First-principles data

Formula & Symmetry & Case & Functional & Remark & Result \\
\hline
LiBa2ReN4 & P21/m & lithium-on-barium antisite defect, site 2e at 0.69 0.25 0.42 & r²SCAN with HSE06 band edges & further charges may be stable & (0/-1) acceptor level above the valence band 0.60 eV; (0/-1) acceptor level below the conduction band 2.23 eV \\
ordered Ga1.5Al0.5O3 & P-1 & aluminum vacancy defect & HSE06 & - & (-2/-3) triple acceptor level above the valence band 2.21 eV; (-2/-3) triple acceptor level below the conduction band 2.42 eV \\
BaAu2P4 & Fddd & substitutional silicon on the phosphorus site & r²SCAN with HSE06 band edges & - & (0/-1) acceptor level above the valence band 0.27 eV; (0/-1) acceptor level below the conduction band 0.41 eV \\
Ba5SrO6 & C2/m & substitutional lanthanum on the strontium site & HSE06 & - & (+1/0) donor level above the valence band 3.48 eV; (+1/0) donor level below the conduction band 0.00 eV \\
LaBiCu2O2S2 & P4mm & copper vacancy defect & HSE06 & - & (0/-1) acceptor level above the valence band 0.02 eV; (0/-1) acceptor level below the conduction band 1.40 eV \\
rutile SnO2 & P42/mnm & Ga on Sn's site next to In on Sn's site & HSE06 & - & (-1/-2) double acceptor level above the valence band 1.36 eV; (-1/-2) double acceptor level below the conduction band 1.48 eV \\
Mg2HgZnSe4 & I-42m & substitutional lithium on the magnesium site & HSE06 & - & (+1/-1) transition level above the valence band 0.46 eV; (+1/-1) transition level below the conduction band 1.67 eV \\
Ba2SrTeO6 & R-3 & barium-on-strontium antisite defect & r²SCAN with HSE06 band edges & further charges may be stable & (+1/0) donor level above the valence band 0.82 eV; (+1/0) donor level below the conduction band 4.46 eV \\
B2AsP & P-4m2 & arsenic-on-boron antisite defect & HSE06 & - & (+2/+1) double donor level above the valence band 0.92 eV; (+2/+1) double donor level below the conduction band 0.88 eV; (+1/0) donor level above the valence band 1.40 eV; (+1/0) donor level below the conduction band 0.40 eV \\
PtTeSe4 & C2/m & substitutional aluminum on the tellurium site & HSE06 & - & (0/-1) acceptor level above the valence band 0.00 eV; (0/-1) acceptor level below the conduction band 0.43 eV \\
BeSnAsP & I212121 & arsenic vacancy defect & r²SCAN with HSE06 band edges & - & (+1/0) donor level above the valence band 0.47 eV; (+1/0) donor level below the conduction band 0.91 eV; (0/-1) acceptor level above the valence band 0.87 eV; (0/-1) acceptor level below the conduction band 0.50 eV \\
quartz (SiO2) & P3221 & substitutional nitrogen on the oxygen site next to interstitial sodium & r²SCAN & - & (+1/0) donor level above the valence band 1.74 eV \\
ZrNBr & R-3m & N vacancy & r²SCAN+rVV10 with HSE06 band edges & further charges may be stable & (+3/+2) triple donor level above the valence band 0.34 eV; (+3/+2) triple donor level below the conduction band 2.03 eV; (+2/+1) double donor level above the valence band 0.85 eV; (+2/+1) double donor level below the conduction band 1.52 eV \\
Ba2TiO4 & P21/c & N on O's site, site 4e at 0.28 0.01 0.57 & HSE06 & further charges may be stable & (0/-1) acceptor level above the valence band 2.56 eV; (0/-1) acceptor level below the conduction band 3.20 eV \\
cation-ordered wurtzite Zn3WN4 & - & interstitial tungsten & HSE06 & - & (0/-1) acceptor level above the valence band 2.78 eV; (0/-1) acceptor level below the conduction band 1.06 eV; (-1/-2) double acceptor level above the valence band 3.65 eV; (-1/-2) double acceptor level below the conduction band 0.19 eV \\
cubic ZnO2 & - & substitutional fluorine on the oxygen site & r²SCAN with HSE06 band edges & further charges may be stable & (0/-1) acceptor level above the valence band 1.21 eV; (0/-1) acceptor level below the conduction band 3.26 eV \\
LiSeF5 & Cc & substitutional oxygen on the fluorine site, site 4a at 0.33 0.48 0.3 & r²SCAN with HSE06 band edges & - & (0/-1) acceptor level above the valence band 3.42 eV; (0/-1) acceptor level below the conduction band 3.74 eV \\
Ca2AgBiS4 & Fmm2 & sulfur vacancy defect, site 8d at 0.24 0 0.71 & r²SCAN with HSE06 band edges & further charges may be stable & (+2/0) transition level above the valence band 0.58 eV; (+2/0) transition level below the conduction band 0.73 eV \\
GaAl2N3 & Cm & Si on Al's site, site 2a at 0.67 0 0.33 & DD-RSH-CAM & - & (+1/0) donor level above the valence band 5.37 eV; (+1/0) donor level below the conduction band 0.05 eV \\
Mg3ZnO4 & Cm & Li on Zn's site & DD-RSH-CAM & further charges may be stable & (0/-1) acceptor level above the valence band 2.60 eV; (0/-1) acceptor level below the conduction band 3.80 eV \\
BaLaAgSe2S & Cmcm & sulfur vacancy defect & HSE06 & further charges may be stable & (+2/+1) double donor level above the valence band 1.08 eV; (+2/+1) double donor level below the conduction band 1.23 eV; (+1/0) donor level above the valence band 1.11 eV; (+1/0) donor level below the conduction band 1.20 eV \\
Mg2HgCdSe4 & I-42m & interstitial hydrogen & r²SCAN+rVV10 with HSE06 band edges & - & (+1/-1) transition level above the valence band 1.72 eV; (+1/-1) transition level below the conduction band 0.26 eV \\
InAl2Sb3 & Cc & C on Sb's site, site 4a at 0.13 0.26 0.87 & r²SCAN+rVV10 with HSE06 band edges & - & (0/-1) acceptor level above the valence band 0.03 eV; (0/-1) acceptor level below the conduction band 1.59 eV \\
monoclinic BaSi2O5 & - & substitutional carbon on the oxygen site, site 8f at 0.24 0.44 0.78 & HSE06 & - & (+2/+1) double donor level above the valence band 1.54 eV; (+2/+1) double donor level below the conduction band 5.03 eV; (+1/0) donor level above the valence band 3.55 eV; (+1/0) donor level below the conduction band 3.02 eV; (0/-1) acceptor level above the valence band 3.68 eV; (0/-1) acceptor level below the conduction band 2.90 eV \\